- GeNb₇ (F4₁32): r²SCAN volume 17.7 Å^3/atom
- Ba₃RhSn₃ (C2/m): r²SCAN ρλ figure of merit along the worst transport axis 109 ×10⁻¹⁶ Ω m²
- Al₈Cu₄U (I4/mmm): r²SCAN Vzz(Cu) -2.57 ×10²¹ V/m², asymmetry parameter η of the Cu EFG tensor 0.82, Cu quadrupolar coupling constant CQ (absolute value) 13.7 MHz, highest Cu NQR frequency 7.58 MHz
- Ca₂Nb₂O₇ (Cmc2₁), electron carriers: HSE06 with spin–orbit coupling thermopower at 600 K for a doping level of 1e+18 cm⁻³ -705 μV K⁻¹, thermopower at 600 K for a doping level of 1e+19 cm⁻³ -507 μV K⁻¹, thermopower at 600 K for a doping level of 1e+20 cm⁻³ -310 μV K⁻¹, thermopower at 600 K for a doping level of 1e+21 cm⁻³ -123 μV K⁻¹
- Al₆Ca₅O₁₄ (Cmc2₁): r²SCAN (remark: without LO-TO splitting) highest optical phonon frequency at Γ 916 cm^-1
- CuPdAs (P4/nmm): GGA-PBEsol density of electronic states g(E) within roughly 0.2 eV on either side of the Fermi level 0.456 states/eV per atom, Drude plasma energy ħω_p averaged over directions 6.904 eV, basal-plane Drude plasma energy ħω_p 7.364 eV, c-axis unscreened plasma energy 5.879 eV, orientationally averaged ρλ figure of merit 8.226 10⁻¹⁶ Ω m², ρλ figure of merit for basal-plane transport 7.345 10⁻¹⁶ Ω m²
- beta-GaSe (P6₃/mmc), temperature: 600, carriers: electrons, doping: 19: phonons at Γ and the response to a field (r2SCAN+rVV10) ε_static as supplied to AMSET 8.9, effective polar optical phonon energy ħω_po 31 meV
- B₂Li₃O₆Sc (P2₁/c): r²SCAN static relative permittivity 9.5